Computed values

Compound & Symmetry & Functional & Result \\
\hline
Sb8Te3 & R-3m & rev-vdW-DF2 & crystal density 6.42 g/cm3; electronic density of states at the Fermi level N(E$_{F}$) 0.07 per eV per atom \\
orthorhombic Bi$_{2}$Sr & Cmcm, #63 & r²SCAN+rVV10 & crystal density 8.41 g/cm3 \\